Calculated properties

MnFePd2 [I4/mmm]
functional: PBEsol
remark: not the ground state; doubtful: it relaxed to a cell whose proportions differ from the given one's by over 8%
unit cell volume: 109.6 Å³
number of formula units Z: 2

Sn2GeSi11C2 [Cm]
functional: PBE
unit cell volume (32 atoms): 626.8 Å³

CdAu2I4 [I4_1/a]
functional: r2SCAN+rVV10
unit cell volume (Z = 4): 1032 Å³

Li4S3OH4 [Pm]
functional: r2SCAN
unit cell volume (Z = 1): 159.6 Å³

Mg3Rh2Ga9 [Immm]
functional: r2SCAN
unit cell volume: 465.1 Å³
number of formula units Z: 2

GdHCl [R-3m]
functional: r2SCAN+rVV10
unit cell volume (hexagonal axes): 342.7 Å³
number of formula units Z: 6
volume per atom: 19.04 Å³

Ga3N2P [P3m1]
functional: PBE
unit cell volume: 89.40 Å³
number of atoms in the cell: 6
volume per atom: 14.90 Å³

B3N2P [I-4m2]
functional: PET-OMAD-S (machine-learned potential)
unit cell volume: 90.84 Å³
number of atoms in the cell: 12

pentamagnesium digallide (Mg5Ga2) [Ibam]
functional: r2SCAN
unit cell volume: 561.7 Å³
number of formula units Z: 4
volume per atom: 20.06 Å³

HfTiSi2 [Pmn2_1]
functional: PBE
unit cell volume: 128.9 Å³
number of atoms in the cell: 8

TaCoIrAl5 [P1]
functional: PBEsol
unit cell volume (24 atoms): 344.4 Å³

CsCl-type cobalt monosilicide
functional: r2SCAN
unit cell volume (Z = 1): 21.10 Å³
volume per atom: 10.55 Å³

RhCuAl2 [P4/mmm]
functional: PBEsol
unit cell volume (4 atoms): 52.22 Å³
volume per atom: 13.06 Å³

wurtzite SiGe [P63mc]
functional: GFN1-xTB (tight binding)
unit cell volume (4 atoms): 92.63 Å³

Ba3CaAs2F2 [P21]
functional: HSE06+D3
unit cell volume: 849.9 Å³
number of formula units Z: 4

Sr2CaSnSe4 [P4/mmm]
functional: r2SCAN
unit cell volume (Z = 1): 231.4 Å³

chalcopyrite copper gallium telluride [I-42d]
functional: PBEsol
unit cell volume: 428.6 Å³
number of formula units Z: 4

LiBa4Ta3O12 [Im-3m]
functional: SevenNet-0 (machine-learned potential)
unit cell volume: 573.5 Å³
number of atoms in the cell: 40

TaNb5Ru4 [C2/m]
functional: r2SCAN
unit cell volume: 321.6 Å³
number of formula units Z: 2

GdTl3 [Pm-3m]
functional: PBE
unit cell volume (Z = 1): 111.0 Å³

CeHfO4 [P4/mmm]
functional: MACE-MPA-0 (machine-learned potential)
unit cell volume (Z = 1): 73.32 Å³

barium zinc tungstate (Ba2ZnWO6) [Fm-3m]
functional: PBEsol
unit cell volume (40 atoms): 529.4 Å³

barium uranate (BaUO4) [Pbcm]
functional: r2SCAN+U
unit cell volume (Z = 4): 389.8 Å³
volume per atom: 16.24 Å³

TaZrCrMo3 [R3m]
functional: HISS
unit cell volume (hexagonal axes, 18 atoms): 297.7 Å³